compound & space group & case & functional & valence band maximum below the vacuum level [eV] \\
\hline
Hf2SnS6 & P-31m & sheet, 3 layers & optB88-vdW & 6.99 \\
AuK2Cs3As2 & - & (11-20) thin film, ca. 9 Å thick, in the ordered crystal's own setting, outermost Au sites occupied by Cu & rev-vdW-DF2 & 2.49 \\
Zn(NO3)2·2H2O & P21/c & (100) surface, ending in O over H, from the bulk band edges & r²SCAN+rVV10 & 7.95 \\
(010) SrBa5O6 surface & C2/m & Ba2O2-terminated, with BaSrO2 beneath, from the bulk band edges & r2SCAN & 2.85 \\